Simulation summary

Pt$_2$SnTe$_6$ (P$\bar{3}$m1, #164)
functional: PBE+D3(BJ)-ATM
unit-cell volume: 236.0 Å³
number of formula units Z: 1

TmScGe$_2$O$_7$ (C2, #5)
functional: r2SCAN
cell volume V (22 atoms): 284.0 Å³
volume per atom: 12.91 Å³

CO2 (P6422)
functional: PBE
cell volume: 74.60 Å³
number of atoms in the cell: 9

LaHgSi (P6$_3$/mmc, #194)
functional: HSE06
unit cell volume: 148.2 Å³
number of formula units Z: 2
volume per atom: 24.70 Å³

ordered Zn$_{0.5}$Cd$_{0.5}$Te (P$\bar{4}$m2, #115)
functional: PBEsol
unit-cell volume (4 atoms): 123.9 Å³

Cd$_2$(NH$_3$)F$_4$ (R$\bar{3}$m, #166)
functional: r2SCAN+rVV10
unit cell volume (hexagonal axes): 654.0 Å³
number of formula units Z: 6

In4SiO8 (C2/m)
functional: HSE06
unit cell volume: 339.6 Å³
number of formula units Z: 2
volume per atom: 13.06 Å³

LiYI$_4$ (C2/m, #12)
functional: r2SCAN+rVV10
conventional cell volume: 441.0 Å³
number of atoms in the cell: 12